We ran r2SCAN on ordered ZnTe0.2Se0.8 [R3m] and found that its average ħω_LO is 29 meV.

When SnSb2Se5 [P1] is calculated with r²SCAN+rVV10 and r²SCAN, the average ħω_LO is 17 meV.

We ran r²SCAN+rVV10 and r²SCAN on ordered MgTe0.5S0.5 [P3m1] and found that its average ħω_LO is 43 meV.

When ordered W0.5Mo0.5Se2 [Cmm2] is calculated with r²SCAN+rVV10 and r²SCAN, the average ħω_LO is 34 meV.

When La4Cu4O4SeS3 [P4mm] is calculated with r2SCAN, the average ħω_LO is 40 meV.

When selenium disulfide [C2] is calculated with r²SCAN+rVV10 and r²SCAN, the average ħω_LO is 22 meV.